| formula | space group | theory | remark | highest zone-center phonon frequency [cm⁻¹] |
|---|---|---|---|---|
| A15 W | - | r²SCAN | without LO-TO splitting | 248 |
| B2 PdAl | Pm-3m | HISS | without LO-TO splitting | 233 |